Computed values

When positive charge carriers (holes) in Cu2CdGeSe2S2 (space group No. 5) is calculated with HSE06 with spin–orbit coupling, the (PF/τ)_max (300 K) is 13 ×10¹⁰ W/(m K² s), the (PF/τ)_max (600 K) is 41 ×10¹⁰ W/(m K² s) and the (PF/τ)_max (900 K) is 71 ×10¹⁰ W/(m K² s).